## Ce2C3 (Pu2C3 type, I-43d, Z = 8)
Lab-measured results
cell volume: 604.4 Å³

## MoS2 (molybdenite, C7, P63/mmc, Z = 2)
Lab-measured results
cell volume: 106.4 Å³